We ran r2SCAN+U on K2MnPdF6 (space group P4/mmm) and found that its largest atomic magnetic moment is 4.24 Bohr magnetons and its μ_0M_s is 0.53 T.